First-principles data

According to HSE06 with spin–orbit coupling, conduction electrons in K₄PbF₆ (space group R-3c) (remark: The electrons are so heavy that they may hop rather than move in bands, which the calculation assumes) has a thermopower S with 1e+18 carriers/cm³ at 600 K of -804 uV/K, a thermopower S with 1e+19 carriers/cm³ at 600 K of -606 uV/K, a thermopower S with 1e+20 carriers/cm³ at 600 K of -407 uV/K and a thermopower S with 1e+21 carriers/cm³ at 600 K of -203 uV/K.

According to r²SCAN with spin–orbit coupling, conduction electrons in 3C-SiC (space group F-43m) has a thermopower S with 1e+18 carriers/cm³ at 600 K of -532 uV/K, a thermopower S with 1e+19 carriers/cm³ at 600 K of -335 uV/K, a thermopower S with 1e+20 carriers/cm³ at 600 K of -153 uV/K and a thermopower S with 1e+21 carriers/cm³ at 600 K of -42 uV/K.

According to r²SCAN with spin–orbit coupling, conduction electrons in orthorhombic NaTaO₃ (space group Pnma) has a thermopower S with 1e+18 carriers/cm³ at 600 K of -647 uV/K, a thermopower S with 1e+19 carriers/cm³ at 600 K of -450 uV/K, a thermopower S with 1e+20 carriers/cm³ at 600 K of -267 uV/K and a thermopower S with 1e+21 carriers/cm³ at 600 K of -115 uV/K.

At the HSE06 with spin–orbit coupling level, mobile holes (h⁺) in KLaS₂ (space group R-3m) shows a thermopower S with 1e+18 carriers/cm³ at 600 K of 764 uV/K, a thermopower S with 1e+19 carriers/cm³ at 600 K of 566 uV/K, a thermopower S with 1e+20 carriers/cm³ at 600 K of 376 uV/K and a thermopower S with 1e+21 carriers/cm³ at 600 K of 215 uV/K.

At the r²SCAN with spin–orbit coupling level, mobile holes (h⁺) in K₃SiTe₃ (space group C2/m) shows a thermopower S with 1e+18 carriers/cm³ at 600 K of 610 uV/K, a thermopower S with 1e+19 carriers/cm³ at 600 K of 413 uV/K, a thermopower S with 1e+20 carriers/cm³ at 600 K of 224 uV/K and a thermopower S with 1e+21 carriers/cm³ at 600 K of 72 uV/K.

According to HSE06 with spin–orbit coupling, mobile holes (h⁺) in MgZr(SO₄)₃ (space group R3c) (remark: The holes are so heavy that they may hop rather than move in bands, which the calculation assumes) has a thermopower S with 1e+18 carriers/cm³ at 600 K of 790 uV/K, a thermopower S with 1e+19 carriers/cm³ at 600 K of 592 uV/K, a thermopower S with 1e+20 carriers/cm³ at 600 K of 394 uV/K and a thermopower S with 1e+21 carriers/cm³ at 600 K of 204 uV/K.

According to r²SCAN with spin–orbit coupling, conduction electrons in 6H-CdI₂ (space group P-3m1) has a thermopower S with 1e+18 carriers/cm³ at 600 K of -608 uV/K, a thermopower S with 1e+19 carriers/cm³ at 600 K of -411 uV/K, a thermopower S with 1e+20 carriers/cm³ at 600 K of -218 uV/K and a thermopower S with 1e+21 carriers/cm³ at 600 K of -72 uV/K.

According to r²SCAN with spin–orbit coupling, electrons in BaCaZr2O6 (space group Imm2) has a thermopower S with 1e+18 carriers/cm³ at 600 K of -682 uV/K, a thermopower S with 1e+19 carriers/cm³ at 600 K of -485 uV/K, a thermopower S with 1e+20 carriers/cm³ at 600 K of -296 uV/K and a thermopower S with 1e+21 carriers/cm³ at 600 K of -140 uV/K.

At the r²SCAN with spin–orbit coupling level, mobile holes (h⁺) in YAg₃Se₃ (space group R-3) (remark: The undoped crystal's own electrons and holes change the coefficient by 10 μV/K or more up to 10¹⁸ per cm³ at 900 K, and the second set's often at heavier doping and lower temperature too. Those values hang on the gap, and on giving electrons and holes the same relaxation time. r2SCAN usually makes a gap too narrow. HSE06 gives these bands a gap of 1.49 eV) shows a thermopower S with 1e+18 carriers/cm³ at 600 K of 647 uV/K, a thermopower S with 1e+19 carriers/cm³ at 600 K of 450 uV/K, a thermopower S with 1e+20 carriers/cm³ at 600 K of 262 uV/K and a thermopower S with 1e+21 carriers/cm³ at 600 K of 99 uV/K.

According to HSE06 with spin–orbit coupling, conduction electrons in CsMgI₃ (space group P6₃/mmc) has a thermopower S with 1e+18 carriers/cm³ at 600 K of -550 uV/K, a thermopower S with 1e+19 carriers/cm³ at 600 K of -353 uV/K, a thermopower S with 1e+20 carriers/cm³ at 600 K of -173 uV/K and a thermopower S with 1e+21 carriers/cm³ at 600 K of -55 uV/K.

According to HSE06 with spin–orbit coupling, mobile holes (h⁺) in BeZnGe₂As₄ (space group I-42m) has a thermopower S with 1e+18 carriers/cm³ at 600 K of 284 uV/K, a thermopower S with 1e+19 carriers/cm³ at 600 K of 325 uV/K, a thermopower S with 1e+20 carriers/cm³ at 600 K of 176 uV/K and a thermopower S with 1e+21 carriers/cm³ at 600 K of 69 uV/K.

At the r²SCAN with spin–orbit coupling level, mobile holes (h⁺) in Cs₃GeF₇ (space group P4/mbm) shows a thermopower S with 1e+18 carriers/cm³ at 600 K of 838 uV/K, a thermopower S with 1e+19 carriers/cm³ at 600 K of 640 uV/K, a thermopower S with 1e+20 carriers/cm³ at 600 K of 441 uV/K and a thermopower S with 1e+21 carriers/cm³ at 600 K of 240 uV/K.